| formula | space group | case | theory | plasma energy from the DMFT conductivity integrated up to 0.5 eV [eV] |
|---|---|---|---|---|
| orthorhombic Mn2CoB2 | No. 65 | j: 1.2, double counting: fixed, bands: r2scan, kelvin: 600, wavelength: 5000 | r2SCAN+DMFT at 600 K with J = 1.2 eV and a fixed double counting, paramagnetic, from the conductivity under 0.5 eV | 3.69 |